Simulation summary

hexagonal AlSiSr [P-6m2]
functional: r2SCAN
unit cell volume: 74.61 Å³
number of formula units Z: 1

Ti3Ag2Al [P4/mmm]
functional: EAM (force field)
unit cell volume: 105.7 Å³
number of formula units Z: 1
volume per atom: 17.61 Å³